| Compound | measured | Method | Remark | Result |
|---|---|---|---|---|
| cubic K2Te(110)/cubic Rb2Se(110) interface, lattice match 2 | - | r2SCAN+rVV10 | - | work of separation W_sep 0.590 J m⁻²; closest atomic contact across the interface 3.35 Å; interface dipole (ID) 0.639 eV |
| Al2O3(01−12) (corundum structure) covered by Al(111) | Al on Al2O3: work of adhesion 0.95 J/m² (liquid metal, at metal's melting point) | r2SCAN+rVV10 | this method failed a lab check: a work of adhesion's change between two substrates | work of separation W_sep 1.24 J m⁻²; work of adhesion (limited to the metal's work of cohesion) 1.24 J m⁻²; contact angle θ 78 ° |
| cubic MgO(100)/orthorhombic Ba2ZnAs2(010) interface | - | r2SCAN+rVV10 | - | work of separation W_sep 0.498 J m⁻²; closest atomic contact across the interface 2.98 Å; interface dipole (ID) 0.0883 eV |
| Fd-3m LaMg2(111) on P63/mmc MoTe2(0001) | - | r2SCAN+rVV10 | this method failed a lab check: work of separation | work of separation W_sep 1.10 J m⁻² |
| cubic Pt(100)/tetragonal WO3(001) interface | - | r2SCAN+rVV10 | this method failed a lab check: work of separation | work of separation W_sep 0.71 J m⁻² |
| P6/mmm ScB2(11-20) on P63mc GaN(11-20) | - | r2SCAN+rVV10 | this method failed a lab check: work of separation | work of separation W_sep 2.94 J m⁻² |
| Fm-3m ErAs(100) on P42/mnm TaO2(110) | - | r2SCAN+rVV10 | - | work of separation W_sep 1.28 J m⁻²; closest atomic contact across the interface 2.23 Å; contact potential difference Φ(film) − Φ(substrate) 0.45 eV |
| cubic BaF2(111)/orthorhombic SrV2O6(100) interface | - | r2SCAN+rVV10 | - | work of separation W_sep 0.150 J m⁻²; closest atomic contact across the interface 2.68 Å; interface dipole (ID) 0.0996 eV |
| orthorhombic WP2(111)/trigonal TiS2(0001) interface | - | r2SCAN+rVV10 | this method failed a lab check: work of separation | work of separation W_sep 0.97 J m⁻² |
| cubic NaBr(100)/tetragonal AgAlSe2(101) interface, lattice match 3 | - | r2SCAN+rVV10 | - | work of separation W_sep 0.244 J m⁻²; closest atomic contact across the interface 2.46 Å; interface dipole (ID) -0.829 eV |
| rhombohedral KYS2(10-11)/tetragonal CuGaS2(110) interface | - | r2SCAN+rVV10 | - | work of separation W_sep 0.380 J m⁻²; closest atomic contact across the interface 2.28 Å; interface dipole (ID) -1.41 eV |
| cubic Au(111)/orthorhombic GdAlO3(110) interface | - | r2SCAN+rVV10 | this method failed a lab check: work of separation | work of separation W_sep 0.68 J m⁻² |
| orthorhombic BeO2H2(001)/rhombohedral BaTiF6(11-20) interface | - | r2SCAN+rVV10 | - | work of separation W_sep 0.385 J m⁻²; closest atomic contact across the interface 1.74 Å; interface dipole (ID) 0.440 eV |
| P6/mmm SrAg5(10-10) on R-3m CuRhO2(01-12) | - | r2SCAN+rVV10 | this method failed a lab check: work of separation | work of separation W_sep 2.16 J m⁻² |
| Pd(111) on MgF2(110) (rutile structure) | - | r2SCAN+rVV10 | this method failed a lab check: a work of adhesion's change between two substrates | work of separation W_sep 0.600 J m⁻²; work of adhesion (limited to the metal's work of cohesion) 0.596 J m⁻²; contact angle θ 133 ° |
| monoclinic InTaO4(11-1)/rhombohedral Ba3Nb2O8(01-12) interface | - | r2SCAN+rVV10 | - | work of separation W_sep 1.11 J m⁻²; closest atomic contact across the interface 2.09 Å; interface dipole (ID) 1.53 eV |